Calculated properties

r2SCAN meta-GGA predicts that the 193Ir Mössbauer spectrum of ScTaIr2 intermetallic (Pm, monoclinic) has a mean IS (vs. metallic Ir) of 1.35 mm/s.
r2SCAN meta-GGA gives Sr5Mg2 intermetallic (C2/c, monoclinic) a formation energy of 0.02 eV atom⁻¹.
r2SCAN+rVV10 with HSE06 band edges predicts that Ni replacing Li (Ni(Li)) in lithium aluminum telluride LiAlTe2 (I-42d, tetragonal) (remark: further charges may be stable) has a 300 K emission peak width (FWHM) for capture of a CBM electron by the +1 charge state of 0.26 eV.
HSE06 hybrid DFT predicts that TmFeO3 (Pnma) (remark: 4f levels left out) has a computed smallest direct band-gap energy Eg,dir of 3.67 eV.